Simulation summary

## K4SrSi3O9 in No. 40
DFT-r2SCAN results
net magnetic moment μ: 0.00 μB per atom